Calculated properties

tetragonal TaV₂Au₂ [I4/mmm, No. 139] / r²SCAN / colour CIELAB (L*): 80 / colour CIELAB (a*): -1 / colour CIELAB (b*): -1 / colour CIELAB (C*): 1
orthorhombic Y₂CoIrAl [Imm2, No. 44] / r²SCAN / colour CIELAB (L*): 77 / colour CIELAB (a*): 2 / colour CIELAB (b*): 3 / colour CIELAB (C*): 3
BaZn2Ga6 [P4/mmm] / r²SCAN / colour CIELAB (L*): 89 / colour CIELAB (a*): 0.00 / colour CIELAB (b*): -2 / colour CIELAB (C*): 2
BaZnSn [P-6m2] / r²SCAN / colour CIELAB (L*): 66 / colour CIELAB (a*): 11 / colour CIELAB (b*): -9 / colour CIELAB (C*): 14
BaLa2Mg2In2 [R-3m] / r²SCAN / colour CIELAB (L*): 81 / colour CIELAB (a*): -1 / colour CIELAB (b*): 1 / colour CIELAB (C*): 2
rhombohedral MgPd₄GaAl₂ [R3̄m, No. 166] / r²SCAN / colour CIELAB (L*): 79 / colour CIELAB (a*): 18 / colour CIELAB (b*): 32 / colour CIELAB (C*): 36
orthorhombic BaNi₂Zn [Pmma, No. 51] / r²SCAN / colour CIELAB (L*): 77 / colour CIELAB (a*): 1 / colour CIELAB (b*): 1 / colour CIELAB (C*): 2
orthorhombic Ni₄AuZn₃ [Pmma, No. 51] / r²SCAN / colour CIELAB (L*): 79 / colour CIELAB (a*): 0.00 / colour CIELAB (b*): 8 / colour CIELAB (C*): 8
Sc2Ir12Si7 [P-6] / r²SCAN / colour CIELAB (L*): 78 / colour CIELAB (a*): -1 / colour CIELAB (b*): 3 / colour CIELAB (C*): 3
orthorhombic Ca₆Ag₅ [Immm, No. 71] / r²SCAN / colour CIELAB (L*): 85 / colour CIELAB (a*): -1 / colour CIELAB (b*): 6 / colour CIELAB (C*): 6
tetragonal CaLa₂MgRu [P4/mmm, No. 123] / r²SCAN / colour CIELAB (L*): 78 / colour CIELAB (a*): 4 / colour CIELAB (b*): 8 / colour CIELAB (C*): 9
tetragonal ScMg₂Zr [P4/mmm, No. 123] / r²SCAN / colour CIELAB (L*): 83 / colour CIELAB (a*): -1 / colour CIELAB (b*): -1 / colour CIELAB (C*): 1
tetragonal Nb₅Au₂ [I4/mmm, No. 139] / r²SCAN / colour CIELAB (L*): 80 / colour CIELAB (a*): -1 / colour CIELAB (b*): 2 / colour CIELAB (C*): 2
Np2Sb [P63/mmc] / r²SCAN / colour CIELAB (L*): 78 / colour CIELAB (a*): -1 / colour CIELAB (b*): 3 / colour CIELAB (C*): 3
eta-W₆Ni₆C / r²SCAN / colour CIELAB (L*): 82 / colour CIELAB (a*): 1 / colour CIELAB (b*): 5 / colour CIELAB (C*): 5
Ag2TeS [C2] / r²SCAN / colour CIELAB (L*): 78 / colour CIELAB (a*): -5 / colour CIELAB (b*): 13 / colour CIELAB (C*): 14